DFT results

Formula  Symmetry  Method  Enthalpy of formation [eV atom⁻¹]
titanium tin oxide Ti<sub>3</sub>Sn<sub>2</sub>O<sub>8</sub>  R-3m, No. 166  r2SCAN+rVV10  -2.7